{"formula": "Pb2ZnSeS2", "sg": "C2/c", "xc": "DFT (PBEsol)", "avg. NN distance at the Zn site (6 neighbors) [Å]": 2.681}